Computed values

Pb3Sn2S4Se (R3m), +0.8% biaxial strain in the (0001) plane by r²SCAN (remark: doubtful: the cell's symmetry or starting geometry may have kept it from a lower structure) => lattice parameter c 51.19 Å
Sr2In2Al (C2/m), (100) surface, 10.4 Å film by r²SCAN+rVV10 => work function Φ 3.1 eV
NaTi2O2(AsO4) (C2/c) by r²SCAN => valence-band separation Ev1 − Ev2 0.29 eV
RbBaSrTlI6 (R3) by GGA-PBEsol => mean clamped-ion dielectric constant 3.555, orientationally averaged refractive index in the long-wavelength limit 1.885, signed birefringence (nε − nω) -0.024
La4MnOS6 (P63mc) by r²SCAN => upper bound on the polarization switching barrier 149 meV/atom, upper bound to the double-well depth of the polar distortion 149 meV/atom, upper limit on the intrinsic ferroelectric switching field Esw 108 MV/cm, energy of the nonpolar reference structure relative to the polar phase 149 meV/atom
LaMg4Ag2 (P42/mnm) by r²SCAN => PDOS(EF) of lanthanum 5d orbitals per eV per atom of La 1.42, PDOS(EF) of lanthanum 4f orbitals per eV per atom of La 0.091, PDOS(EF) of silver 4d orbitals per eV per atom of Ag 0.030
LaY2ZrO (P4/mmm) by GGA-PBEsol => formation energy from the elements -1.1 eV atom⁻¹
NiAs-type BaO by r²SCAN => Pugh's ductility index (B/G) 2.51, longitudinal speed of sound 4.29 km/s, transverse acoustic velocity 2.19 km/s, mean sound speed 2.45 km/s, θD 267 K, minimal lattice thermal conductivity (k_min) 0.64 W m⁻¹ K⁻¹ [measured: BaO (Fm-3m): Debye temperature 320 K; BaO (rock salt, Fm-3m): longitudinal speed of sound 4.489 km/s (280 K, adiabatic, Hill average of single-crystal constants, ultrasonic pulse), transverse speed of sound 2.43 km/s (298 K, adiabatic, Hill average of single-crystal constants, ultrasonic pulse)]